| crystal | symmetry | functional | cell volume (hexagonal axes, Z = 3) [Å³] | volume per atom [Å³] |
|---|---|---|---|---|
| Al1 Cl1 S1 | R3m, rhombohedral | LDA | 197.5 | 21.94 |